r²SCAN with HSE06 band edges predicts that a Si dopant on a Ga site in hexagonal GaCa$_{6}$N$_{5}$ (space group P6$_{3}$/mcm) (growth conditions most conducive to defect formation) has a defect formation energy with E$_{F}$ halfway between the VBM and CBM of -0.45 eV.